{"compound": "glassy As49Se43Ge8", "method": "r2SCAN+D3", "remark": "a learned potential made the glass", "per-atom formation energy [eV per atom]": -0.023}
{"compound": "glassy Y2O3-doped SiO2 (13 mol% Y2O3)", "method": "r2SCAN", "remark": "a learned potential made the glass", "per-atom formation energy [eV per atom]": -3.083}
{"compound": "glassy Si0.52La0.35Y0.13O1.61N0.1", "method": "r2SCAN", "remark": "a learned potential made the glass", "per-atom formation energy [eV per atom]": -3.232}
{"compound": "amorphous Ge25Se75", "method": "r2SCAN+D3", "remark": "a learned potential made the glass", "per-atom formation energy [eV per atom]": -0.126}